Task: estimate the r²SCAN+rVV10 with HSE06 band edges result for monoclinic Nb2O5(001)/tetragonal InGaP2(100) [zincblende (110)].
Answer: VBM of Nb2O5 relative to InGaP2 -2.88 eV and CBM of Nb2O5 relative to InGaP2 -0.56 eV

Task: estimate the RPA+ on r²SCAN's orbitals result for chromium hopping between interstitial positions in zinc(II) selenide (zinc-blende, q=+2, unpaired electrons: 4) (remark: this method missed its lab check).
Answer: three-dimensional diffusion barrier 0.74 eV

Q: What does r2SCAN give for tetragonal intermetallic Rh2PdPt in P4mm?
A: The interband part of Im ε(ω) at a photon energy of 0.5 eV is 239, the interband part of Im ε(ω) at a photon energy of 0.75 eV is 140, the interband part of Im ε(ω) at a photon energy of 1 eV is 70, the interband part of Im ε(ω) at a photon energy of 1.25 eV is 45, the interband part of Im ε(ω) at a photon energy of 1.5 eV is 37 and the interband part of Im ε(ω) at a photon energy of 2 eV is 26.

Task: estimate the r²SCAN with HSE06 band edges result for tin at the bismuth position (SnBi) in γ-BiBO.
Answer: (0/+) charge transition level above the VBM 1.54 eV, (0/+) charge transition level below the CBM 3.39 eV, (−/0) charge transition level above the VBM 2.16 eV and (−/0) charge transition level below the CBM 2.78 eV